Computed values

r²SCAN gives V$_{12}$Cr in R$\bar{3}$m, #166 an E_above_hull of 90 meV/atom, an atomization energy per atom of 4.49 eV per atom, a N(E$_{F}$) of 0.69 per eV per atom, a bare electronic specific heat coefficient γ of 21.1 mJ/(mol K²) and a mass density of 6.20 g/cm^3.

r²SCAN gives Mg$_{2}$Ag$_{8}$Sn in C2/m, #12 an E_above_hull of 27 meV/atom, an atomization energy per atom of 2.76 eV per atom, a N(E$_{F}$) of 0.26 per eV per atom, a bare electronic specific heat coefficient γ of 6.8 mJ/(mol K²), a mass density of 8.63 g/cm^3 and a DFT+SOC formation energy of -0.068 eV per atom.

r²SCAN predicts that Sr5In9 in R-3m has an E_above_hull of 80 meV/atom, an atomization energy per atom of 2.72 eV per atom, a N(E$_{F}$) of 0.38 per eV per atom, a bare electronic specific heat coefficient γ of 12.7 mJ/(mol K²) and a mass density of 5.77 g/cm^3.

r²SCAN gives Li$_{2}$AuAs in Cmcm, #63 an E_above_hull of 0.0 meV/atom, an atomization energy per atom of 3.00 eV per atom, a N(E$_{F}$) of 0.03 per eV per atom, a bare electronic specific heat coefficient γ of 0.24 mJ/(mol K²), a mass density of 6.74 g/cm^3 and a DFT+SOC formation energy of -0.643 eV per atom.

r²SCAN gives Y$_{2}$Sc in I4/mmm, #139 an E_above_hull of 74 meV/atom, an atomization energy per atom of 4.02 eV per atom, a N(E$_{F}$) of 1.06 per eV per atom, a bare electronic specific heat coefficient γ of 7.47 mJ/(mol K²) and a mass density of 4.01 g/cm^3.

r²SCAN gives Ti5Rh4Pt in P4/mmm an E_above_hull of 30 meV/atom, an atomization energy per atom of 5.91 eV per atom, a N(E$_{F}$) of 0.79 per eV per atom, a bare electronic specific heat coefficient γ of 18.7 mJ/(mol K²), a mass density of 9.42 g/cm^3 and a DFT+SOC formation energy of -0.819 eV per atom.

r²SCAN gives Ti$_{3}$NbC$_{4}$ in Cmmm, #65 an E_above_hull of 1 meV/atom, an atomization energy per atom of 7.29 eV per atom, a N(E$_{F}$) of 0.23 per eV per atom, a bare electronic specific heat coefficient γ of 4.24 mJ/(mol K²) and a mass density of 5.66 g/cm^3.

r²SCAN+rVV10 predicts that KSn$_{2}$P$_{2}$ in R$\bar{3}$m, #166 has an E_above_hull of 0.0 meV/atom, an atomization energy per atom of 3.32 eV per atom, a N(E$_{F}$) of 0.29 per eV per atom, a bare electronic specific heat coefficient γ of 3.45 mJ/(mol K²), a mass density of 4.33 g/cm^3 and a DFT+SOC formation energy of -0.330 eV per atom.